compound & space group & theory & atomic volume [Å³ per atom] \\
\hline
Sc2Cd6SnC & R3m & DFT (PBEsol) & 20 \\